Within r²SCAN+rVV10 shifted to the HSE06 gap, SrMgSbBr in R-3m is found to have a computed onset above band gap of 0.78 eV, an onset of direct absorption at 10 per μm of 3.21 eV, a direct absorption at 589 nm of 0.00 per μm and an efficiency of an ideal solar cell 0.5 μm thick by direct absorption of 5.0 %.
ThSe3 in P21/m was studied in r²SCAN+rVV10 shifted to the HSE06 gap, where its computed onset above band gap equals 0.40 eV, its onset of direct absorption at 10 per μm equals 3.58 eV, its direct absorption at 589 nm equals 0.00 per μm and its efficiency of an ideal solar cell 0.5 μm thick by direct absorption equals 10.8 %.
Ca5Sn2P6 in Pbam was studied in r²SCAN shifted to the HSE06 gap, where its computed onset above band gap equals 0.27 eV, its onset of direct absorption at 10 per μm equals 2.29 eV, its direct absorption at 589 nm equals 5.6 per μm and its efficiency of an ideal solar cell 0.5 μm thick by direct absorption equals 25.1 %.
Within r²SCAN+U shifted to the HSE06 gap, Sr₅La₃Mn₄W₄O₂₄ in P1 is found to have a computed onset above band gap of 0.28 eV, an onset of direct absorption at 10 per μm of 4.08 eV, a direct absorption at 589 nm of 1.8 per μm and an efficiency of an ideal solar cell 0.5 μm thick by direct absorption of 24.0 %.